DFT results

Task: estimate the PET-OMat-S (machine-learned potential) result for RuIr4Ni5 (space group P3m1).
Answer: cell volume V 129.1 Å³, number of formula units Z 1 and volume per atom 12.91 Å³

Task: estimate the r2SCAN result for FeS (space group I-4m2).
Answer: unit cell volume (Z = 2) 75.36 Å³

Q: What does PBEsol give for wurtzite InAs?
A: The volume of the conventional unit cell is 112.9 Å³ and the number of atoms in the cell is 4.

Q: What does TM give for Ge3Si (space group P3m1)?
A: The cell volume V (4 atoms) is 86.15 Å³.

Task: estimate the LDA result for C3H3IN2O3 (space group P21/m).
Answer: cell volume (Z = 2) 277.3 Å³

Task: estimate the PET-MAD-S 1.6 (machine-learned potential) result for In2NSb (space group P-4m2).
Answer: conventional cell volume (4 atoms) 95.21 Å³

Task: estimate the r2SCAN result for Ca3Ru2O7 (space group P2/c).
Answer: unit cell volume (24 atoms) 291.4 Å³

Q: What does r2SCAN give for YTi2Al20 (space group Fd-3m)?
A: The unit-cell volume is 3091 Å³ and the number of atoms in the cell is 184.

Task: estimate the r2SCAN result for HfFeSi (space group Pnma).
Answer: unit cell volume 178.4 Å³, number of formula units Z 4 and volume per atom 14.87 Å³

Task: estimate the SevenNet-0 (machine-learned potential) result for W2MoC3 (space group P-6m2).
Answer: unit cell volume (Z = 1) 63.22 Å³

Task: estimate the r2SCAN+rVV10 result for PbGa2NpCl8 (space group P2/m).
Answer: unit-cell volume (12 atoms) 367.1 Å³

Task: estimate the r2SCAN result for YPt3B (space group P-6m2).
Answer: cell volume V 79.10 Å³ and number of formula units Z 1